Calculated properties

Crystal; Symmetry; Functional; Remark; Result
Fe5GeTe2; Cm; r2SCAN+rVV10; -; conventional cell volume (Z = 2) 286.6 Å³
Hf2RhZn; #225; PET-OMAD-S (machine-learned potential); -; "unit-cell volume (16 atoms) 276.7 Å³; volume per atom 17.29 Å³"
SrLuInO4; #62; r2SCAN+rVV10; -; "unit cell volume 375.8 Å³; number of formula units Z 4; volume per atom 13.42 Å³"
BaSrMg2; P4/mmm; HSEsol; -; "unit cell volume 153.4 Å³; number of formula units Z 1"
SnGe; R-3m; DFT-PBE; -; "unit cell volume (hexagonal axes) 360.3 Å³; number of atoms in the cell 12; volume per atom 30.03 Å³"
Ni3ZnB2; #12; DFT (r2SCAN); -; "unit cell volume 220.3 Å³; number of formula units Z 4; volume per atom 9.180 Å³"
Pt7Mn4; P-1; DFT-PBEsol; not the ground state; "cell volume 159.4 Å³; number of formula units Z 1; volume per atom 14.49 Å³"
HgGeN2; #33; r2SCANh; -; unit-cell volume (16 atoms) 214.1 Å³
NiCr2Se4; #12; DFT (r2SCAN); -; unit-cell volume (Z = 2) 263.1 Å³
ScAu2Mg; #225; PET-OMAD-S (machine-learned potential); -; "unit cell volume 287.2 Å³; number of atoms in the cell 16; volume per atom 17.95 Å³"
sinoite (Si2ON2); -; hybrid DFT (HSE06); -; "unit cell volume 237.8 Å³; number of formula units Z 4; volume per atom 11.89 Å³"
Zr2LiS4; #10; DFT (r2SCAN); -; "volume of the unit cell 144.6 Å³; number of atoms in the cell 7; volume per atom 20.66 Å³"